Simulation summary

Calculations on MgCd4O5 in I4/m, #87 with HSE06 yield a lowest zone-center optical phonon frequency (negative if imaginary) of 80.80 cm⁻¹. With SevenNet-l3i5 (machine-learned potential), we obtain for Sc3Ir2In3 in P-62m, #189 a lowest zone-center optical phonon frequency (negative if imaginary) of 58.50 cm⁻¹. With BEEF-vdW, we obtain for Ba3PtO4 in I4/mmm, #139 (+1% biaxial strain in the (001) plane) a lowest zone-center optical phonon frequency (negative if imaginary) of 34.78 cm⁻¹. With PBEsol, we obtain for AuInTe2 in I-42d a lowest zone-center optical phonon frequency (negative if imaginary) of 22.03 cm⁻¹.